Simulation summary

Within r2SCAN meta-GGA, GaInMgF6 (P312) is found to have a maximum squared thickness-shear coupling factor of 0.8 %, a largest thin-film piezoelectric coefficient e31,f of 0.18 C/m2 and a maximum energy harvesting figure of merit of 0.42 GPa.

Within HSE06 hybrid DFT, Nb2MgO4(011) surface (Pbcm) (top layer half a layer of Nb, then 2 O, from the bulk band edges) is found to have a surface EA of 1.64 eV.

Within r2SCAN+U shifted to the HSE06 gap, CrGaF4 (C2/c) is found to have a calculated absorption onset energy minus bandgap of 0.46 eV, a photon energy at which the direct absorption coefficient reaches 10 μm⁻¹ of 3.71 eV, an α_direct at λ = 589 nm of 0.00 per μm and an ideal solar conversion efficiency of a 0.5 micron thick PV cell without phonon-assisted absorption of 5.5 %.

Within r2SCAN meta-GGA, Mn5Cr4V (P4/mmm) is found to have a DOS(EF) of 0.54 per eV per atom.